Calculated properties

With r2SCAN+rVV10, we obtain for MgGa2Te4 in I-42m a bulk modulus of 34 GPa.
Calculations on antiperovskite MgCo3C (j: 0.69, double counting: fixed, bands: pbesol, kelvin: 600) with PBEsol+DMFT at 600 K with J = 0.69 eV and a fixed double counting yield a magnetic ions' share of the states at the poorer edge of the gap by DMFT, taken as 0 if there is no gap or a wide band sets it of 0.00 %.
With DFT (r2SCAN), we obtain for TlAlO2 in Fd-3m a mean electronic permittivity of 4.87.
With DFT (r2SCAN), we obtain for Ti2Ru3Al in P4/mmm a unscreened plasma energy of free electrons of 4.95 eV, a least unscreened plasma energy over polarisations of 4.74 eV, a lowest plasmon of 16.13 eV, a sunlight absorbed by an opaque piece of 46 %, a daylight through a 10 nm film of 14 % and a width of hyperbolic range of 0.00 eV.
Calculations on HfZrSSe3 in Pm with DFT-LDA yield a volume of 22.8 Å³ per atom.
With r2SCAN+U, we obtain for NaLiMnCl6 in P312 a Curie temperature of 9.9 K, a mean field temperature of 15 K, a Curie Weiss temperature of 15 K, a magnon bandwidth of 4.1 meV, a spin wave stiffness of 11 meV Å² and an exchange stiffness of 0.06 pJ/m.
Calculations on Ni6SnAs in P4/mmm with DFT (r2SCAN) yield a states at the Fermi level of 0.50 per eV per atom.
Calculations on Nb6GeSb in Pm-3 with optB88-vdW yield a theoretical band gap of 0.00 eV.
With DFT (r2SCAN), we obtain for YAu8Al2 in C2/m a theoretical band gap with spin-orbit coupling of 0.00 eV.
With DFT (r2SCAN), we obtain for Mn2FeGe in P4/mmm a unscreened plasma energy of free electrons of 2.68 eV, a lowest plasmon of 17.89 eV, a sunlight absorbed by an opaque piece of 42 %, a daylight through a 10 nm film of 19 % and a mean interband ε2 from 800 to 2500 nm of 41.
With DFT (r2SCAN), we obtain for NaRaH3 in Imma a density of 5.08 g/cm³, an energy above competing phases of -1 meV/atom and a cohesive energy of 2.35 eV/atom.
Calculations on H_i in yttrium molybdate in P-42_1m with DD-RSH-CAM (remark: further charges may be stable) yield a transition level above valence band (+1/0) of 5.20 eV and a transition level below conduction band (+1/0) of 1.85 eV.
With r2SCAN+SOC, we obtain for copper gallium telluride in P3m1 (remark: The undoped crystal's own electrons and holes change the coefficient by 10 μV/K or more up to 10²⁰ per cm³ at 300 K, up to 10²¹ at 600 K and up to 10²¹ at 900 K, and the second set's often at heavier doping and lower temperature too. Those values, of which some even have their sign reversed, hang on the overlap, and on giving electrons and holes the same relaxation time. r2SCAN can close a real gap) a undoped conductivity over relaxation time (300 K) of 23 ×10¹⁸ per Ω m s, a undoped conductivity over relaxation time (600 K) of 31 ×10¹⁸ per Ω m s and a undoped conductivity over relaxation time (900 K) of 39 ×10¹⁸ per Ω m s.
Calculations on RbYIn2Cl6 in R3 with evGW0@r2SCAN yield a theoretical smallest direct gap of 6.369 eV.
With DFT (r2SCAN), we obtain for Sr2GaSi in P2_1/m a mean Bader basin volume (Sr) of 22.3 Å³, a mean Bader basin volume (Ga) of 35.2 Å³ and a mean Bader basin volume (Si) of 37.9 Å³.
Calculations on CsTaPS6 in P2_1/c with r2SCAN+SOC yield a valence spin splitting of 0.00 meV, a valence spin splitting coefficient α of 0.00 eV Å, a conduction spin splitting of 0.00 meV and a conduction spin splitting coefficient α of 0.00 eV Å.
Calculations on (H3O)2HfF6 in P-3m1 with hybrid DFT (HSE06) yield a theoretical least direct gap of 9.47 eV, a theoretical band gap with spin-orbit coupling of 9.42 eV and a theoretical least direct gap with spin-orbit coupling of 9.47 eV.
Calculations on Mn2PtNi9 in P-3m1 with DFT (r2SCAN) yield a volume of 11.5 Å³ per atom.
Calculations on Cl on O's site in Al2SiO5 in Pnnm (site 4g at 0.42 0.64 0, in the growth that favours it most) with r2SCAN with HSE06 band edges yield a formation energy with Fermi level in mid gap of 1.55 eV.
Calculations on cubic VN(100)/orthorhombic OsP2(101) with r2SCAN+rVV10 yield a shortest distance across of 2.43 Å and an interface dipole of -1.52 eV.
With DFT (r2SCAN), we obtain for ZrTi in Pmma a states at the Fermi level of 0.90 per eV per atom.
Calculations on Ag3Sn2Ge3P6 in I-43m with DFT (r2SCAN) yield a quadrupole coupling size (Ge) of 0.537 MHz, a highest NQR line (Ge) of 0.089 MHz, a field gradient Vzz (P) of 4.36 ×10²¹ V/m² and a field gradient's asymmetry (P) of 0.84.
Calculations on SrLaAgS3 in Pnma with DFT (r2SCAN) yield a mean Bader basin volume (Ag) of 19.5 Å³, a mean Bader basin volume (Sr) of 19.0 Å³, a mean Bader basin volume (La) of 21.3 Å³ and a mean Bader basin volume (S) of 28.2 Å³.
With r2SCAN+rVV10, we obtain for Au(111) on ZrO2(111) (baddeleyite structure) a spacing of 2.18 Å.